Simulation summary

formula  symmetry  theory  DOS within ~0.4 eV of E<sub>F</sub> [states/eV per atom]
rhombohedral Al<sub>2</sub>C<sub>3</sub>Mo<sub>2</sub>Ti<sub>3</sub>  R3m  r²SCAN  0.434